Computed values

When La2Rh2Au3 (space group #12) is calculated with DFT (r2SCAN), the computed band gap is 0.00 eV. When CsRb2TaPo4 (space group I-42m) is calculated with r²SCAN+rVV10, the volume is 45.5 Å³/atom. When Cu2MgMn3O8 (space group #212) is calculated with r²SCAN+U shifted to the HSE06 gap, the direct absorption at 589 nm is 60 per μm and the efficiency of an ideal solar cell 0.5 μm thick by direct absorption is 23.2 %. When Cs5GaBr6 (space group #12) is calculated with r²SCAN+rVV10, the computed band gap is 4.33 eV. We ran DFT (r2SCAN) on Ni4Pd2Pt3 (space group C2/m) and found that its site moments (Pd) is 0.29 μB. We ran r²SCAN with HSE06 band edges on an O atom occupying a Sb lattice site in Ti2FePtSb2 (space group #122) (at the defect's most favorable μ limit) and found that its formation energy with Fermi level at valence band top (charge +1) is 4.53 eV, its formation energy with Fermi level at valence band top (charge 0) is 5.25 eV, its formation energy with Fermi level at valence band top (charge -1) is 6.11 eV and its formation energy with Fermi level at valence band top (charge -3) is 7.73 eV. When NiSn (space group P63/mmc) (on the lattice of PtSn) is calculated with SOGGA, the density of states within about 0.2 eV of the Fermi level is 0.687 states/eV per atom, the mean Fermi velocity is 5.616 10⁵ m/s and the largest spin moment on one atom is 0.000 μB. When RbLi2AsI6 (space group #148) is calculated with r²SCAN+rVV10, the band centre from the valence band top (filled shells, I 5p) is -1.21 eV.